First-principles data

BaMgO2 [P4/nmm]; DFT-r2SCAN (remark: doubtful); hole eff. mass (directional harmonic avg.) 1.475 m₀
MgZn5Te6 [P3m1], -0.8% biaxial strain in the (10-10) plane; PET-OMat-S (machine-learned potential); mean atomic volume 30 A^3/atom
Y2AgGa3 [Cm]; DFT-r2SCAN; formation energy from the elements -0.6 eV/atom
C18H22N2O6 [C2]; r2SCAN+rVV10; formation energy from the elements -0.3 eV/atom
Ba2EuCl7 [P21/c]; r2SCAN+rVV10; energy separation between the spin-up and spin-down valence band maxima 0.10 eV; spin splitting between the conduction band edges 4.14 eV
Ba3Si2N2 [P21/m]; r2SCAN+rVV10; reflectance at 450 nm 31 %; reflectance at 550 nm 30 %; reflectance at 633 nm 30 %; reflectance at 650 nm 31 %
K3Pu2ZrSe6 [C2/m]; r2SCAN+rVV10; Pu atomic magnetic moment μ(Pu) 5.00 μ_B; Zr atomic magnetic moment μ(Zr) 0.27 μ_B
Ca2Mg(BO3)2 [C2/m], at 300 K; DFT-r2SCAN; κL 3.9 W/(m·K); lattice thermal conductivity without isotope scattering 4.0 W/(m·K); lattice thermal conductivity at a crystallite size of 100 nm 3.3 W/(m·K); lattice contribution to the thermal diffusivity 1.5 mm²/s; volumetric specific heat at constant volume 2.66 MJ/(m³ K); heat-capacity-weighted anharmonic phonon linewidth as a percentage of frequency 3.4
Ge2SiAs3 [C2/m]; r2SCAN+rVV10; effective hole mass parallel to a 0.21 m₀; hole eff. mass (b direction) 0.68 m₀; hole effective mass mh* normal to the (001) plane 7.2 m₀
Ba2PbUO6 [Fm-3m]; MACE-MPA-0 (machine-learned potential); formation energy from the elements -2.8 eV/atom
amorphous Sr0.6La0.4O0.87N0.22/GaN; r2SCAN with hybrid band edges (remark: a learned potential made the glass); VBO (GaN relative to Sr0.6La0.4O0.87N0.22) -0.86 eV
Lu3Be2Si4 [C2/m]; DFT-r2SCAN; absorption cross section per unit volume of a small sphere in water from 400 to 700 nm 13 μm²/μm³; absorption cross section per unit volume of a small sphere in water from 700 to 1350 nm 4.6 μm²/μm³
WRh2Zn [P4/mmm]; DFT-r2SCAN; root-mean-square Fermi speed ⟨v_F²⟩^(1/2) 6.75 10⁵ m/s; plasma frequency ωp along a 6.64 eV; Drude plasma frequency for E ∥ b 6.64 eV; unscreened plasma frequency along c 6.18 eV
P-1 HfZrO4(110) [baddeleyite (110)] on P42/mnm MnO2(100); r2SCAN+rVV10; ideal work of separation 1.19 J/m^2; shortest interatomic distance across the interface 1.83 Å; interfacial dipole shift -1.39 eV
CuFe2InSe4 [I-42m]; DFT-r2SCAN; electric field gradient Vzz at Cu -1.01 ×10²¹ V/m²; (Vxx − Vyy)/Vzz at the Cu site 0.00; magnitude of e²qQ/h at the Cu site 5.38 MHz; highest ν_NQR(Cu) 2.69 MHz; electric field gradient Vzz at Fe 16.2 ×10²¹ V/m²; (Vxx − Vyy)/Vzz at the Fe site 0.00
Ca3Fe2Ga2O10 [Pc]; r2SCAN+U shifted to the HSE06 gap; calculated energy difference ΔE (absorption onset minus band gap) 0.28 eV; direct absorption onset at α = 10 μm⁻¹ 1.91 eV; direct absorption coefficient at 589 nm 20 per μm; ideal solar cell efficiency η (thickness L = 0.5 μm, direct absorption) 25.1 %
Y4Zn3Al (10-10) surface [R-3m], 7.2 Å film; DFT-PBEsol; WF 3.4 eV
CaInAl [Pnma]; DFT-r2SCAN; avg. Bader vol. (Ca) 15.4 Å³; avg. Bader vol. (In) 36.1 Å³; avg. Bader vol. (Al) 22.8 Å³
Zr3GeO8 [I-42m], 3d5/2 core orbital of germanium; DFT-HSE06; core-electron binding energy (CEBE) measured from the VB top 28.22 eV
MnFe2GeO6 [R3]; r2SCAN+U; maximum magnetic moment on an individual atom 4.01 μ_B; magnetic polarization J 0.57 T; min(E_non-FM) − EFM -130.3 meV per magnetic atom
Hf2ZrSi2 [P4/mbm]; DFT-r2SCAN; compression modulus 144 GPa
Pd7As2Te [I4/mmm]; DFT-r2SCAN; mean atomic volume 17 A^3/atom
Ta2C(01-11) (P-3m1)/La2O3(110) (Ia-3) stack; r2SCAN+rVV10 (remark: this method failed a lab check: work of separation); ideal work of separation 1.59 J/m^2
Ca5Cu3 [P4/mmm]; DFT-r2SCAN; mean atomic volume 27 A^3/atom